{"compound": "CrFe2Ir", "space_group": "I-4m2, #119", "method": "r2SCAN", "field gradient Vzz (Cr) [×10²¹ V/m²]": -2.17, "field gradient's asymmetry (Cr)": 0.00, "quadrupole coupling size (Cr) [MHz]": 7.85, "highest NQR line (Cr) [MHz]": 3.93}
{"compound": "Hf6MoIn5", "space_group": "Cmmm, #65", "method": "r2SCAN", "field gradient Vzz (Mo) [×10²¹ V/m²]": 3.40, "field gradient's asymmetry (Mo)": 0.31, "quadrupole coupling size (Mo) [MHz]": 1.81, "highest NQR line (Mo) [MHz]": 0.532}
{"compound": "Hg2SnBr8", "space_group": "C2/m", "method": "r2SCAN+rVV10", "field gradient Vzz (Sn) [×10²¹ V/m²]": -4.82, "field gradient's asymmetry (Sn)": 0.25}
{"compound": "Mg2Ag7Al2", "space_group": "Imm2, #44", "method": "r2SCAN", "field gradient Vzz (Mg) [×10²¹ V/m²]": -0.97, "field gradient's asymmetry (Mg)": 0.91, "quadrupole coupling size (Mg) [MHz]": 4.67, "highest NQR line (Mg) [MHz]": 1.25}
{"compound": "Zr3Ti3GeSi2", "space_group": "P-62m, #189", "method": "r2SCAN", "field gradient Vzz (Zr) [×10²¹ V/m²]": 1.49, "field gradient's asymmetry (Zr)": 0.75, "quadrupole coupling size (Zr) [MHz]": 6.34, "highest NQR line (Zr) [MHz]": 1.75, "field gradient Vzz (Ti) [×10²¹ V/m²]": 1.95, "field gradient's asymmetry (Ti)": 0.77}
{"compound": "CaZn4Al2", "space_group": "I4/mmm, #139", "method": "r2SCAN", "field gradient Vzz (Ca) [×10²¹ V/m²]": -0.05, "field gradient's asymmetry (Ca)": 0.00, "quadrupole coupling size (Ca) [MHz]": 0.046, "highest NQR line (Ca) [MHz]": 0.010, "field gradient Vzz (Zn) [×10²¹ V/m²]": 1.24, "field gradient's asymmetry (Zn)": 0.31}
{"compound": "La3PdO", "space_group": "Pnma, #62", "method": "r2SCAN", "field gradient Vzz (O) [×10²¹ V/m²]": 0.86, "field gradient's asymmetry (O)": 0.43, "quadrupole coupling size (O) [MHz]": 0.533, "highest NQR line (O) [MHz]": 0.155}
{"compound": "ZrTi5Mn4", "space_group": "P4/mmm", "method": "r2SCAN", "field gradient Vzz (Zr) [×10²¹ V/m²]": -6.94, "field gradient's asymmetry (Zr)": 0.00, "quadrupole coupling size (Zr) [MHz]": 29.5, "highest NQR line (Zr) [MHz]": 8.86}
{"compound": "MgSc6Te8", "space_group": "Fm-3m", "method": "r2SCAN+rVV10", "field gradient Vzz (Mg) [×10²¹ V/m²]": 0.00, "field gradient Vzz (Sc) [×10²¹ V/m²]": -0.24, "field gradient's asymmetry (Sc)": 0.81, "quadrupole coupling size (Sc) [MHz]": 1.29, "highest NQR line (Sc) [MHz]": 0.256}
{"compound": "Hf4RhAu", "space_group": "P4/mmm, #123", "method": "r2SCAN", "field gradient Vzz (Rh) [×10²¹ V/m²]": -3.15, "field gradient's asymmetry (Rh)": 0.00}
{"compound": "Cs3Ac3ThSe8", "space_group": "R-3m, #166", "method": "r2SCAN+rVV10", "field gradient Vzz (Th) [×10²¹ V/m²]": 11.6, "field gradient's asymmetry (Th)": 0.00, "quadrupole coupling size (Th) [MHz]": 873, "highest NQR line (Th) [MHz]": 262}
{"compound": "KZnBr3·2H2O", "space_group": "P21/c", "method": "r2SCAN", "field gradient Vzz (K) [×10²¹ V/m²]": -0.86, "field gradient's asymmetry (K)": 0.93, "quadrupole coupling size (K) [MHz]": 1.26, "highest NQR line (K) [MHz]": 0.714, "field gradient Vzz (Zn) [×10²¹ V/m²]": 1.56, "field gradient's asymmetry (Zn)": 1}
{"compound": "Fe4Rh2GaSi", "space_group": "P-4m2, #115", "method": "r2SCAN", "field gradient Vzz (Rh) [×10²¹ V/m²]": -0.19, "field gradient's asymmetry (Rh)": 0.64, "field gradient Vzz (Ga) [×10²¹ V/m²]": -0.09, "field gradient's asymmetry (Ga)": 0.00, "quadrupole coupling size (Ga) [MHz]": 0.360, "highest NQR line (Ga) [MHz]": 0.180}
{"compound": "Yb2FeAl3", "space_group": "R-3m", "method": "r2SCAN", "field gradient Vzz (Fe) [×10²¹ V/m²]": -1.08, "field gradient's asymmetry (Fe)": 0.00, "field gradient Vzz (Al) [×10²¹ V/m²]": -1.49, "field gradient's asymmetry (Al)": 0.68, "quadrupole coupling size (Al) [MHz]": 5.27, "highest NQR line (Al) [MHz]": 1.47}
{"compound": "NaEuPd2Sn4", "space_group": "Amm2", "method": "r2SCAN", "field gradient Vzz (Na) [×10²¹ V/m²]": -0.48, "field gradient's asymmetry (Na)": 0.51, "quadrupole coupling size (Na) [MHz]": 1.22, "highest NQR line (Na) [MHz]": 0.634, "field gradient Vzz (Eu) [×10²¹ V/m²]": -7.74, "field gradient's asymmetry (Eu)": 0.97}
{"compound": "CaPdAu2Ga4", "space_group": "R-3m", "method": "r2SCAN", "field gradient Vzz (Ca) [×10²¹ V/m²]": -0.80, "field gradient's asymmetry (Ca)": 0.00, "quadrupole coupling size (Ca) [MHz]": 0.788, "highest NQR line (Ca) [MHz]": 0.169, "field gradient Vzz (Pd) [×10²¹ V/m²]": 1.67, "field gradient's asymmetry (Pd)": 0.00}